Calculated properties

| compound | space group | functional | result |
|---|---|---|---|
| SrAuSn2 | Cmcm, #63 | r2SCAN meta-GGA | cell volume V (16 atoms) 443.0 Å³ |
| CaNi4S8 | R-3m, #166 | r2SCAN meta-GGA | volume of the unit cell (hexagonal axes, Z = 3) 765.9 Å³ |
| InSCl | R3m, #160 | HSE06+D3 | unit cell volume (hexagonal axes, 9 atoms) 213.6 Å³ |
| Ba(N3)2 | P21/m | HSE06 hybrid DFT | unit cell volume (Z = 2) 231.0 Å³ |
| TaNb2W2 | Cmcm, #63 | r2SCAN meta-GGA | unit cell volume (20 atoms) 340.6 Å³ |
| Ca2TiRuO6 | I4/m | r2SCAN meta-GGA | unit cell volume (20 atoms) 225.9 Å³ |
| NiSn | P63/mmc, #194 | DFT-LDA | unit-cell volume 65.35 Å³; number of atoms in the cell 4 |
| SnSTe | I212121 | r2SCANh | unit-cell volume (12 atoms) 420.2 Å³ |